{"compound": "Ba2HFI2", "space_group": "#115", "method": "DFT (r2SCAN)", "unit-cell volume (Z = 1) [Å³]": 175.1}